Computed values

1. trigonal CaMg2Sb2(0001)/orthorhombic Sb2Se3(100): r2SCAN+rVV10 with HSE06 band edges hole barrier from CaMg2Sb2 into Sb2Se3 1.20 eV, electron barrier from Sb2Se3 into CaMg2Sb2 1.04 eV
2. tetragonal ZnGa2Se4(001)/cubic YN(100): r2SCAN+rVV10 with HSE06 band edges hole barrier from ZnGa2Se4 into YN -0.12 eV, electron barrier from YN into ZnGa2Se4 1.25 eV
3. TiO2(112) [I4_1/amd]/tetragonal SrMoO4(001): r2SCAN+rVV10 with HSE06 band edges hole barrier from TiO2 into SrMoO4 0.850 eV, electron barrier from SrMoO4 into TiO2 -0.740 eV
4. cubic CaF2(110)/cubic La2Hf2O7(110): r2SCAN+rVV10 with HSE06 band edges hole barrier from CaF2 into La2Hf2O7 -2.38 eV, electron barrier from La2Hf2O7 into CaF2 1.21 eV
5. cubic CrN(100)/tetragonal Pb2ZrTiO6(110) [perovskite (100)]: r2SCAN+rVV10 with HSE06 band edges hole barrier from CrN into Pb2ZrTiO6 1.94 eV
6. Fm-3m Ar(100) on I-42d ZnGeAs2(100): r2SCAN+rVV10 with HSE06 band edges hole barrier from Ar into ZnGeAs2 -6.08 eV, electron barrier from ZnGeAs2 into Ar 3.31 eV
7. trigonal La2O3(0001)/rhombohedral Tl2O(0001): r2SCAN+rVV10 with HSE06 band edges hole barrier from La2O3 into Tl2O -1.03 eV, electron barrier from Tl2O into La2O3 3.29 eV
8. cubic SiGe(110)/tetragonal Ga2AsP(100) [zincblende (110)]: r2SCAN+rVV10 (remark: not checked against measurements) hole barrier from SiGe into Ga2AsP 0.45 eV, electron barrier from Ga2AsP into SiGe -0.25 eV